DFT results

r²SCAN+rVV10 gives Sr3Ni2Cu2Sb4 (P-3m1) a unit cell volume (Z = 1) of 270.4 Å³ and a volume per atom of 24.58 Å³.
r²SCAN predicts that monoclinic K2Se5 (#12) has a cell volume V of 408.6 Å³ and a number of atoms in the cell of 14.
MACE-MPA-0 (machine-learned potential) gives tetragonal Fe8B3C (#89) a volume of the unit cell (Z = 1) of 106.9 Å³.
r²SCAN gives hexagonal C14H3F4 (#174) a unit cell volume (21 atoms) of 208.5 Å³.
PET-OMat-S (machine-learned potential) predicts that rhombohedral Co2AgCu (#160) has a unit-cell volume (hexagonal axes, 12 atoms) of 155.3 Å³.
SevenNet-l3i5 (machine-learned potential) predicts that monoclinic YSc2N3 (#10) has a volume of the unit cell (Z = 2) of 152.3 Å³.
PW91 predicts that rhombohedral Au3Cu3Sn2 (#166) has a conventional cell volume (hexagonal axes, Z = 3) of 421.1 Å³.
r²SCAN gives monoclinic Ca2Pt2O5 (#11) a volume of the unit cell (18 atoms) of 223.0 Å³ and a volume per atom of 12.39 Å³.
CHGNet 0.3.0 (machine-learned potential) gives rhombohedral ScLaBiFeO6 (#146) (remark: not the ground state) a unit-cell volume (hexagonal axes, Z = 3) of 398.2 Å³ and a volume per atom of 13.27 Å³.
r²SCAN+U gives monoclinic VP2O6 (#15) a unit cell volume of 420.8 Å³, a number of atoms in the cell of 36 and a volume per atom of 11.69 Å³.
r²SCAN+rVV10 predicts that rhombohedral AuCoO2 (#166) has a unit cell volume (hexagonal axes) of 130.0 Å³, a number of formula units Z of 3 and a volume per atom of 10.83 Å³.
GGA-PBEsol gives tetragonal ZnCdTeSe (#123) a conventional cell volume of 90.28 Å³ and a number of formula units Z of 1.